CaPd6Si4 (P-6m2, no. 187); DFT (r2SCAN); volume of the conventional unit cell (11 atoms): 168.7 Å³
Ca2Sn3O8 (R-3m, no. 166); r2SCAN+rVV10; unit cell volume (hexagonal axes): 537.8 Å³; number of formula units Z: 3
Ti3TaZn (C2/m, no. 12); DFT (r2SCAN); unit cell volume (20 atoms): 337.0 Å³
LuCuSeS (P3m1, no. 156); DFT (r2SCAN); cell volume (Z = 1): 82.28 Å³; volume per atom: 20.57 Å³